Simulation summary

Li2NiO3 (space group C2/m) was studied in GGA-PBEsol, where its unit cell volume equals 189.2 Å³ and its number of formula units Z equals 4.
orthorhombic Ti₃BC (space group Cmcm, no. 63) was studied in r²SCAN, where its unit cell volume equals 240.8 Å³ and its number of atoms in the cell equals 20.
Within r²SCAN, rhombohedral LaMo₆Se₈ (space group R-3, no. 148) is found to have a unit cell volume (hexagonal axes, 45 atoms) of 958.9 Å³.
Fe5Co3 (space group Im-3m) was studied in GGA-PBEsol, where its unit cell volume equals 176.2 Å³ and its number of atoms in the cell equals 16.
Within GGA-PBEsol, rhombohedral FePd (space group R-3m, no. 166) is found to have a unit cell volume (hexagonal axes) of 79.65 Å³ and a number of formula units Z of 3.
Within r²SCAN, orthorhombic Ga(SH)S (space group Pna2₁, no. 33) is found to have a unit cell volume (16 atoms) of 312.6 Å³.
Within GGA-PBE, ErFe10Ge2 (space group P4/nmm) is found to have a unit cell volume of 339.6 Å³ and a number of atoms in the cell of 26.
tetragonal Sr₂HfTiO₆ (space group P4/mcc, no. 124) was studied in GGA-PBE, where its unit cell volume equals 263.4 Å³ and its number of atoms in the cell equals 20.
Within GGA-PBE, tetragonal SnCd₂Se₃ (space group I4/mmm, no. 139) is found to have a unit cell volume (12 atoms) of 298.3 Å³.
orthorhombic SiC (space group Imm2, no. 44) was studied in DFT-LDA, where its unit cell volume equals 125.3 Å³, its number of formula units Z equals 6 and its volume per atom equals 10.44 Å³.
Within r2SCAN+rVV10, SrAgTeF (space group P4/nmm) is found to have a unit cell volume of 178.2 Å³ and a number of formula units Z of 2.
Within r²SCAN, hexagonal Ti₆ZnTe₂ (space group P-62m, no. 189) is found to have a unit cell volume (Z = 1) of 161.3 Å³.
orthorhombic TaNb₂W₃ (space group Amm2, no. 38) was studied in DFT-LDA, where its unit cell volume equals 194.3 Å³, its number of atoms in the cell equals 12 and its volume per atom equals 16.19 Å³.
tetragonal Pt₄Ni₃PdGe₄ (space group I-42m, no. 121) was studied in GGA-PBEsol, where its unit cell volume (24 atoms) equals 333.8 Å³.
monoclinic Sr₂LaNbO₆ (space group C2/m, no. 12) was studied in HSE, where its unit cell volume equals 301.7 Å³ and its number of atoms in the cell equals 20.
Within PBE+D3, trigonal Ga₂SeS (space group P-3m1, no. 164) is found to have a unit cell volume of 189.6 Å³ and a number of formula units Z of 2.
Within r²SCAN, cubic PdCu₄Sb (space group F-43m, no. 216) is found to have a unit cell volume (Z = 4) of 330.9 Å³ and a volume per atom of 13.79 Å³.
Ti3Pt3Ge2Pb (space group I-4m2) was studied in r²SCAN, where its unit cell volume (Z = 2) equals 334.4 Å³.
Within DFT-LDA, rhombohedral WS₂ is found to have a unit cell volume (hexagonal axes) of 152.0 Å³ and a number of formula units Z of 3.
Within GGA-PBE, orthorhombic GdNiAu (space group Imm2, no. 44) is found to have a unit cell volume (12 atoms) of 239.2 Å³.
monoclinic Li₂SiGeO₅ (space group Cc, no. 9) was studied in DFT-LDA, where its unit cell volume (Z = 4) equals 415.9 Å³.
Within AM05, cubic HfRh₃ (space group Pm-3m, no. 221) is found to have a unit cell volume of 58.44 Å³ and a number of atoms in the cell of 4.
orthorhombic Sr₂TiNbB₈ (space group Immm, no. 71) was studied in GGA-PBEsol, where its unit cell volume equals 259.9 Å³ and its number of formula units Z equals 2.
monoclinic Rh₃Pt₄As₈P₆ (space group P2₁/c, no. 14) was studied in r²SCAN, where its unit cell volume (Z = 2) equals 703.5 Å³.